Mn2CoZnN [P4/mmm, #123] by r²SCAN => V_zz(N) 0.04 ×10²¹ V/m², η of the EFG at N 0.00, abs(C_Q) for N 0.022 MHz, highest pure quadrupole resonance frequency of nitrogen 0.017 MHz
Ba4LuSbO8 [Cmmm] by r²SCAN => V_zz(Lu) -15.3 ×10²¹ V/m², η of the EFG at Lu 0.18, abs(C_Q) for Lu 1288 MHz, highest pure quadrupole resonance frequency of lutetium 275 MHz, V_zz(Sb) 0.72 ×10²¹ V/m², η of the EFG at Sb 0.87
C8H12FeN2O4S [Pmc21] by r2SCAN+rVV10 => V_zz(N) -6.95 ×10²¹ V/m², η of the EFG at N 0.33, abs(C_Q) for N 3.44 MHz, highest pure quadrupole resonance frequency of nitrogen 2.86 MHz, V_zz(Fe) 18.4 ×10²¹ V/m², η of the EFG at Fe 0.08
CaY3Se4 [Cmmm, #65] by r²SCAN => V_zz(Ca) 0.05 ×10²¹ V/m², η of the EFG at Ca 0.59, abs(C_Q) for Ca 0.049 MHz, highest pure quadrupole resonance frequency of calcium 0.010 MHz
Ti3Ni4As4 [I-42m, #121] by r²SCAN => V_zz(Ni) -3.17 ×10²¹ V/m², η of the EFG at Ni 0.14, abs(C_Q) for Ni 12.4 MHz, highest pure quadrupole resonance frequency of nickel 6.24 MHz
BaCa2Au9 [R-3m, #166] by r²SCAN => V_zz(Ba) 10.7 ×10²¹ V/m², η of the EFG at Ba 0.00, abs(C_Q) for Ba 61.2 MHz, highest pure quadrupole resonance frequency of barium 30.6 MHz, V_zz(Ca) -0.14 ×10²¹ V/m², η of the EFG at Ca 0.00
Nd7AsBr12 [R-3] by r2SCAN+rVV10 => V_zz(As) 1.02 ×10²¹ V/m², η of the EFG at As 0.00, abs(C_Q) for As 7.68 MHz, highest pure quadrupole resonance frequency of arsenic 3.84 MHz
CsNaHfS3 [Cmcm, #63] by r2SCAN+rVV10 => V_zz(Cs) 9.80 ×10²¹ V/m², η of the EFG at Cs 0.21, abs(C_Q) for Cs 0.813 MHz, highest pure quadrupole resonance frequency of cesium 0.173 MHz, V_zz(Na) -0.21 ×10²¹ V/m², η of the EFG at Na 0.95
Sr4ZnIn3 [P4/mmm, #123] by r²SCAN => V_zz(Zn) 1.33 ×10²¹ V/m², η of the EFG at Zn 0.00, abs(C_Q) for Zn 3.93 MHz, highest pure quadrupole resonance frequency of zinc 1.18 MHz
V6NiRu [Pm-3, #200] by r²SCAN => V_zz(V) -3.09 ×10²¹ V/m², η of the EFG at V 0.92, abs(C_Q) for V 3.89 MHz, highest pure quadrupole resonance frequency of vanadium 0.758 MHz, V_zz(Ni) 0.00 ×10²¹ V/m², V_zz(Ru) 0.00 ×10²¹ V/m²
CeNiSn [P63/mmc, #194] by r²SCAN => V_zz(Ni) 6.53 ×10²¹ V/m², η of the EFG at Ni 0.02, abs(C_Q) for Ni 25.6 MHz, highest pure quadrupole resonance frequency of nickel 12.8 MHz, V_zz(Sn) 15.8 ×10²¹ V/m², η of the EFG at Sn 0.00
SrGdAgS3 [C2/m] by r²SCAN => V_zz(Ag) -6.51 ×10²¹ V/m², η of the EFG at Ag 0.06, V_zz(Sr) 2.55 ×10²¹ V/m², η of the EFG at Sr 0.13, abs(C_Q) for Sr 18.8 MHz, highest pure quadrupole resonance frequency of strontium 3.13 MHz
Rb3BaCe2S6 [C2/m, #12] by r2SCAN+rVV10 => V_zz(Ba) 9.85 ×10²¹ V/m², η of the EFG at Ba 0.05, abs(C_Q) for Ba 56.2 MHz, highest pure quadrupole resonance frequency of barium 28.1 MHz
SrRh2Sb [R-3m, #166] by r²SCAN => V_zz(Sr) -9.52 ×10²¹ V/m², η of the EFG at Sr 0.00, abs(C_Q) for Sr 70.2 MHz, highest pure quadrupole resonance frequency of strontium 11.7 MHz, V_zz(Rh) 5.04 ×10²¹ V/m², η of the EFG at Rh 0.00
Pb2MgUO6 [P21/c] by r²SCAN => V_zz(U) -21.1 ×10²¹ V/m², η of the EFG at U 0.07
ZrNi2 [Cmcm, #63] by r²SCAN => V_zz(Zr) -4.16 ×10²¹ V/m², η of the EFG at Zr 0.60, abs(C_Q) for Zr 17.7 MHz, highest pure quadrupole resonance frequency of zirconium 5.00 MHz